Cd3ZnTe4 in Amm2, -3% uniaxial strain along [100]
functional: HSE06 hybrid DFT
longest distance from Te to its first shell of neighbours: 2.852 Å
mean transverse strain: 0.918 %